DFT results

We ran r2SCAN meta-GGA on triclinic PbOsF6 [P-1, #2] and found that its max. atomic-sphere spin moment ms is 1.00 μ_B. When monoclinic NiMoO4·H2O [C2/c, #15] is calculated with r2SCAN+U, the max. atomic-sphere spin moment ms is 1.70 μ_B, the mean spin-splitting energy over the uppermost 1 eV of the occupied bands is 0.071 eV, the average spin splitting within 1 eV above the conduction band minimum is 0.072 eV and the energy by which the best altermagnetic configuration is favored over the best non-altermagnetic one is 0.4 meV per magnetic atom. We ran r2SCAN+U on Pb2NiWO6 [Fm-3m] and found that its max. atomic-sphere spin moment ms is 1.72 μ_B. We ran r2SCAN+U on monoclinic ZnFe2AsO4 [C2/c, #15] and found that its max. atomic-sphere spin moment ms is 3.42 μ_B, its mean spin-splitting energy over the uppermost 1 eV of the occupied bands is 0.042 eV, its average spin splitting within 1 eV above the conduction band minimum is 0.045 eV and its energy by which the best altermagnetic configuration is favored over the best non-altermagnetic one is -1.3 meV per magnetic atom. We ran r2SCAN meta-GGA on tetragonal Ti4CoGa3 [P4/mmm, #123] and found that its max. atomic-sphere spin moment ms is 1.22 μ_B.